First-principles data

According to revTPSS, tantalum nitride (space group Pm) has a cell volume V (Z = 12) of 265.2 Å³ and a volume per atom of 11.05 Å³.
According to B1WC, BaPdTe (space group F$\bar{4}$3m) has a unit cell volume (Z = 4) of 346.5 Å³.
At the r²SCAN+D3(BJ)-ATM level, La$_3$Te$_2$S (space group I4/mmm) shows a volume of the conventional unit cell of 372.8 Å³ and a number of atoms in the cell of 12.
According to r²SCAN+SOC, iridium monoboride (space group P4/nmm) has a cell volume V of 42.69 Å³, a number of atoms in the cell of 4 and a volume per atom of 10.67 Å³.
At the PET-OMat-S (machine-learned potential) level, BaAgGa (space group P4/nmm) shows a unit cell volume (6 atoms) of 178.3 Å³.
At the SevenNet-l3i5 (machine-learned potential) level, VRh$_2$Ni (space group P4/mmm) shows a cell volume V of 52.41 Å³ and a number of atoms in the cell of 4.
According to MACE-MPA-0 (machine-learned potential), Co$_2$Al$_3$ (space group I4/mmm) has a unit cell volume of 122.2 Å³ and a number of formula units Z of 2.
At the PET-OMat-S (machine-learned potential) level, AuPbBi (space group P3m1) shows a cell volume V of 91.78 Å³ and a number of atoms in the cell of 3.